Computed values

Task: estimate the r²SCAN+U result for Na2NiInO4 [P2/m, no. 10].
Answer: electron occupation of the 3d subshell per nickel atom 8.1, occupied Ni 3d band center relative to the Fermi level -3.51 eV, electron occupation of the 5s subshell per indium atom 0.6, occupied In 5s band center relative to the Fermi level -5.20 eV, electron occupation of the 5p subshell per indium atom 0.7 and occupied In 5p band center relative to the Fermi level -3.75 eV

Task: estimate the r2SCAN result for Ga3Sn [Fm-3m, no. 225].
Answer: electron occupation of the 4s subshell per gallium atom 1.4, occupied Ga 4s band center relative to the Fermi level -5.02 eV, electron occupation of the 4p subshell per gallium atom 1.7, occupied Ga 4p band center relative to the Fermi level -4.26 eV, electron occupation of the 5s subshell per tin atom 1.4 and occupied Sn 5s band center relative to the Fermi level -6.54 eV

Q: What does r2SCAN give for RbYW2O8 [C2/c, no. 15]?
A: The electron occupation of the 4p subshell per rubidium atom is 6.0, the barycentre of the filled part of the Rb 4p band referenced to the valence band edge Ev is -8.00 eV, the electron occupation of the 4d subshell per yttrium atom is 1.1, the barycentre of the filled part of the Y 4d band referenced to the valence band edge Ev is -2.57 eV, the electron occupation of the 5d subshell per tungsten atom is 3.1 and the barycentre of the filled part of the W 5d band referenced to the valence band edge Ev is -3.73 eV.

Q: What does r²SCAN+rVV10 give for BiPaS4 [P2/m, no. 10]?
A: The electron occupation of the 3p subshell per sulfur atom is 4.4 and the barycentre of the filled part of the S 3p band referenced to the valence band edge Ev is -1.74 eV.